{"compound": "Zr0.63Si0.31Hf0.06O2 glass", "method": "r²SCAN+rVV10", "remark": "a learned potential made the glass; this method failed its lab check; its conductivities tend to be low", "diffuson thermal conductivity (Allen-Feldman) at room temperature [W/m-K]": 0.824, "thermal diffusivity (300 K) [mm²/s]": 0.368}
{"compound": "C0.67Si0.22H0.11 glass (mass density 2.117 g cm⁻³)", "method": "r²SCAN+rVV10", "remark": "a learned potential made the glass; this method failed its lab check; its conductivities tend to be low", "diffuson thermal conductivity (Allen-Feldman) at room temperature [W/m-K]": 0.974, "thermal diffusivity (300 K) [mm²/s]": 0.565}
{"compound": "Zn0.56Hf0.24Zr0.11In0.09O1.395 glass", "method": "r²SCAN+rVV10", "remark": "a learned potential made the glass; this method failed its lab check; its conductivities tend to be low", "diffuson thermal conductivity (Allen-Feldman) at room temperature [W/m-K]": 0.785, "thermal diffusivity (300 K) [mm²/s]": 0.302}
{"compound": "Ta0.51Te0.49O2.255 glass", "method": "r²SCAN+rVV10", "remark": "a learned potential made the glass; this method failed its lab check; its conductivities tend to be low", "diffuson thermal conductivity (Allen-Feldman) at room temperature [W/m-K]": 0.570, "thermal diffusivity (300 K) [mm²/s]": 0.271}
{"compound": "Zr0.47Al0.31Hf0.11Y0.11OxNy glass (N/(N+O) = 0.12)", "method": "r²SCAN+rVV10", "remark": "a learned potential made the glass; this method failed its lab check; its conductivities tend to be low", "diffuson thermal conductivity (Allen-Feldman) at room temperature [W/m-K]": 0.992, "thermal diffusivity (300 K) [mm²/s]": 0.401}
{"compound": "amorphous As28Se72", "method": "r²SCAN+rVV10", "remark": "a learned potential made the glass; this method failed its lab check; its conductivities tend to be low", "diffuson thermal conductivity (Allen-Feldman) at room temperature [W/m-K]": 0.141, "thermal diffusivity (300 K) [mm²/s]": 0.107}
{"compound": "Hf0.39Zr0.27La0.26Al0.08OxNy glass (N/(N+O) = 0.42)", "method": "r²SCAN+rVV10", "remark": "a learned potential made the glass; this method failed its lab check; its conductivities tend to be low", "diffuson thermal conductivity (Allen-Feldman) at room temperature [W/m-K]": 0.741, "thermal diffusivity (300 K) [mm²/s]": 0.333}